{"formula": "BrF2", "sg": "P1", "xc": "r2SCAN+rVV10", "density [g/cm³]": 3.59, "cohesive energy [eV/atom]": 1.89}
{"formula": "sodium barium gallium hydride (NaBaGaH6)", "sg": "P3m1, no. 156", "case": "non-spin-polarized", "xc": "DFT (r2SCAN)", "density [g/cm³]": 3.59, "cohesive energy [eV/atom]": 2.49}
{"formula": "Mn2AsBr", "sg": "R-3m, no. 166", "xc": "r2SCAN+U+rVV10", "density [g/cm³]": 4.25}
{"formula": "Sc5As3P", "sg": "P4/nmm", "xc": "DFT (r2SCAN)", "density [g/cm³]": 4.43, "energy above competing phases [meV/atom]": 37, "cohesive energy [eV/atom]": 5.01, "states at Fermi level [per eV per atom]": 0.27}
{"formula": "Hg3TiMoO2F8", "sg": "P21", "xc": "DFT (r2SCAN)", "density [g/cm³]": 5.94, "energy above competing phases [meV/atom]": 5, "cohesive energy [eV/atom]": 4.04}
{"formula": "K2Ni2CrF9", "sg": "P4mm", "xc": "DFT-PBE", "density [g/cm³]": 3.59, "energy above competing phases [meV/atom]": 54, "cohesive energy [eV/atom]": 4.13, "states at Fermi level [per eV per atom]": 0.15}
{"formula": "Ba2C6As", "sg": "P-3m1", "xc": "r2SCAN+rVV10", "density [g/cm³]": 4.58, "energy above competing phases [meV/atom]": -5, "cohesive energy [eV/atom]": 6.42, "states at Fermi level [per eV per atom]": 0.19}
{"formula": "Ba2CO4", "sg": "Pnma", "xc": "DFT (r2SCAN)", "density [g/cm³]": 5.88, "energy above competing phases [meV/atom]": 45, "cohesive energy [eV/atom]": 5.79}
{"formula": "radium osmium oxide (Ra2OsO5)", "sg": "P4/mmm, no. 123", "xc": "DFT (r2SCAN)", "density [g/cm³]": 8.32, "cohesive energy [eV/atom]": 5.29}
{"formula": "Er3O3ICl2", "sg": "C2/m, no. 12", "xc": "DFT-PBE", "density [g/cm³]": 5.84, "energy above competing phases [meV/atom]": 33}
{"formula": "TcRuOs7C", "sg": "P3m1", "xc": "DFT (r2SCAN)", "density [g/cm³]": 19.49, "cohesive energy [eV/atom]": 7.66, "states at Fermi level [per eV per atom]": 0.566}
{"formula": "strontium copper oxide (SrCu2O3)", "sg": "Cmmm, no. 65", "xc": "DFT (r2SCAN)", "density [g/cm³]": 5.50, "energy above competing phases [meV/atom]": -1}
{"formula": "purple plague (AuAl2)", "sg": "Fm-3m", "xc": "DFT (r2SCAN)", "density [g/cm³]": 7.68, "energy above competing phases [meV/atom]": -183, "cohesive energy [eV/atom]": 4.02, "states at Fermi level [per eV per atom]": 0.29, "observed": "density 7.71 g/cm³ (fcc, X-ray density from lattice constant)"}
{"formula": "ferroferric oxide", "sg": "Cmc2_1, no. 36", "xc": "r2SCAN+U", "density [g/cm³]": 5.55, "energy above competing phases [meV/atom]": 96, "observed": "Fe3O4 (Fd-3m): density 5.2 g/cm³ (293 K)"}
{"formula": "zinc-blende mercury selenide", "sg": "F-43m, no. 216", "xc": "r2SCAN+rVV10", "density [g/cm³]": 8.00, "energy above competing phases [meV/atom]": 24, "cohesive energy [eV/atom]": 1.95, "states at Fermi level [per eV per atom]": 0.01, "observed": "density 8.25 g/cm³ (sphalerite), cohesive energy 344 kJ/mol, or 1.78 eV per atom (heats of formation)"}
{"formula": "bismuth rhenium oxide (BiReO4)", "sg": "Cmcm, no. 63", "xc": "DFT (r2SCAN)", "density [g/cm³]": 9.57, "energy above competing phases [meV/atom]": 3, "cohesive energy [eV/atom]": 5.11, "states at Fermi level [per eV per atom]": 0.16}
{"formula": "intermetallic GdPd2Ga", "sg": "Pnma, no. 62", "xc": "DFT (r2SCAN)", "density [g/cm³]": 9.88, "cohesive energy [eV/atom]": 4.65, "states at Fermi level [per eV per atom]": 0.52}
{"formula": "K2PdF4", "sg": "C2/m", "xc": "r2SCAN+rVV10", "density [g/cm³]": 3.72, "energy above competing phases [meV/atom]": -27, "cohesive energy [eV/atom]": 3.81}
{"formula": "intermetallic GdPtBe", "sg": "Pnma, no. 62", "xc": "DFT (r2SCAN)", "density [g/cm³]": 11.26, "energy above competing phases [meV/atom]": 77, "cohesive energy [eV/atom]": 5.33, "states at Fermi level [per eV per atom]": 0.61}
{"formula": "Sr2OI2", "sg": "Ibam", "xc": "r2SCAN+rVV10", "density [g/cm³]": 4.73, "energy above competing phases [meV/atom]": -9, "cohesive energy [eV/atom]": 4.35}
{"formula": "intermetallic Zr4Ag3Zn3Al6", "sg": "R32, no. 155", "case": "non-spin-polarized", "xc": "DFT (r2SCAN)", "density [g/cm³]": 6.27, "cohesive energy [eV/atom]": 3.95, "states at Fermi level [per eV per atom]": 0.43}
{"formula": "CdI2-type iron(II) bromide", "xc": "r2SCAN+rVV10", "density [g/cm³]": 4.79, "energy above competing phases [meV/atom]": -98, "cohesive energy [eV/atom]": 3.33, "observed": "density 4.6 g/cm³, cohesive energy 3.09 eV per atom (heats of formation)"}
{"formula": "barium titanium vanadium oxide (Ba2TiVO6)", "sg": "Fm-3m, no. 225", "xc": "DFT (r2SCAN)", "density [g/cm³]": 6.26, "energy above competing phases [meV/atom]": 55, "cohesive energy [eV/atom]": 6.21, "states at Fermi level [per eV per atom]": 0.27}
{"formula": "chromium nickel silicide (CrNiSi)", "sg": "Pnma, no. 62", "xc": "DFT (r2SCAN)", "density [g/cm³]": 6.25, "cohesive energy [eV/atom]": 4.68, "states at Fermi level [per eV per atom]": 0.53}
{"formula": "intermetallic Sc2BeAl", "sg": "Fm-3m, no. 225", "xc": "DFT (r2SCAN)", "density [g/cm³]": 2.94, "energy above competing phases [meV/atom]": 83, "cohesive energy [eV/atom]": 4.11, "states at Fermi level [per eV per atom]": 0.53}
{"formula": "Ba2BiF", "sg": "I-42d", "xc": "DFT (r2SCAN)", "density [g/cm³]": 5.95, "energy above competing phases [meV/atom]": 205, "cohesive energy [eV/atom]": 3.93}
{"formula": "Cs4TiTe4", "sg": "P-421c", "xc": "DFT-PBE", "density [g/cm³]": 3.85, "energy above competing phases [meV/atom]": -9, "cohesive energy [eV/atom]": 2.98}
{"formula": "intermetallic SrCaPb4Sn2", "sg": "P4/mmm, no. 123", "xc": "DFT (r2SCAN)", "density [g/cm³]": 8.38, "energy above competing phases [meV/atom]": 35, "cohesive energy [eV/atom]": 3.11, "states at Fermi level [per eV per atom]": 0.25}
{"formula": "KFe2OF5", "sg": "Immm", "xc": "r2SCAN+U", "density [g/cm³]": 3.56, "energy above competing phases [meV/atom]": 51}
{"formula": "lead tin sulfide (PbSnS2)", "sg": "P2_1/m, no. 11", "xc": "r2SCAN+rVV10", "density [g/cm³]": 6.40, "energy above competing phases [meV/atom]": 11, "cohesive energy [eV/atom]": 3.77, "observed": "PbSnS2 (teallite, Pnma): density 6.4 g/cm³"}
{"formula": "cubic cadmium zirconate", "xc": "DFT (r2SCAN)", "density [g/cm³]": 6.062, "mean distance to the nearest neighbour [Å]": 2.220, "lattice constant a [Å]": 4.100, "mean distance from the Cd site to its 12 nearest neighbours [Å]": 2.899}
{"formula": "RbSO4F", "sg": "P-1, no. 2", "xc": "r2SCAN+rVV10", "density [g/cm³]": 3.24, "energy above competing phases [meV/atom]": 279, "cohesive energy [eV/atom]": 3.78}